Simulation summary

delta-caesium lead iodide (Pnma, orthorhombic) by SCAN -> calculated direct gap Eg^dir 2.78 eV
AcMnN2 (Pmmn, orthorhombic) by DFT-r2SCAN -> largest atomic magnetic moment 3.08 μB, Js 0.00 T, absolute value of the spin polarization at EF 0.00 %, lowest energy among non-FM spin configurations, referenced to FM -68 meV per magnetic atom